Simulation summary

According to r2SCAN+rVV10, Ca2LaHfAs4 (space group P2/m) has a cell volume per atom of 25 Å³/atom.

At the r2SCAN meta-GGA level, LaAl5 (space group P6/mmm) shows a cell volume per atom of 20 Å³/atom.

At the r2SCAN+U level, ZnCrO(PO4) (space group C2/c) shows an E_form of -2.3 eV atom⁻¹.

At the r2SCAN+U level, K2Mn3V2O8(CO3) (space group P63/m) shows an electron effective mass in the ab plane of 5.7 m0.

At the r2SCAN meta-GGA level, Ca4YAg5 (space group P4/mmm) shows an avg. Bader vol. (Ca) of 15.2 Å³, an avg. Bader vol. (Y) of 17.0 Å³ and an avg. Bader vol. (Ag) of 34.0 Å³.

According to r2SCAN meta-GGA, LaPt2Ag2 (space group I4/mmm) has a mean imaginary dielectric constant ε₂ due to interband transitions at wavelengths of 800 to 2500 nm of 22.

At the r2SCAN+rVV10, against HSE06's band edges level, As on Se's site in Sr3PbSe4 (space group I-43m) shows an acceptor transition level of the dopant relative to the valence-band maximum of 0.77 eV and an energy separation between the deepest defect level and the nearest band edge of 0.77 eV.

According to HSE06 hybrid DFT, Ba2TeO5 (space group Pnma) has a theoretical minimum direct energy gap of 3.74 eV.

According to r2SCAN+rVV10 with HSE06 band edges, a film of BaNb2O6(010) on AlNbO4(110) has a valence band step from AlNbO4 to BaNb2O6 of -0.172 eV and a conduction band step from AlNbO4 to BaNb2O6 of -0.946 eV.

At the r2SCAN meta-GGA level, Ca3Sn2O7 (space group Cmc21) (remark: without LO-TO splitting) shows a maximum zone-center phonon frequency (no LO-TO splitting) of 712 cm⁻¹.

At the r2SCAN meta-GGA level, Ag3SiS4 (space group Pmn21) shows an Ag 4d PDOS at EF (states/eV/Ag atom) of 0.51, a Si 3p PDOS at EF (states/eV/Si atom) of 0.041 and a S 3p PDOS at EF (states/eV/S atom) of 0.94.

At the r2SCAN meta-GGA level, Lu3Cu4Si4 (space group Immm) shows an absorption cross section per particle volume (C_abs/V) for a small sphere immersed in water, 400 to 700 nm of 12 μm²/μm³ and an absorption cross section per particle volume (C_abs/V) for a small sphere immersed in water, 700 to 1350 nm of 5.2 μm²/μm³.